When diiron arsenide (Fe₂As) (P4/nmm) is calculated with PBE, the unit cell volume (6 atoms) is 76.86 Å³. When K₂EuNb₂O₇ (potassium europium niobium oxide) (I4/mmm) is calculated with PBE+U, the unit cell volume (24 atoms) is 360.2 Å³.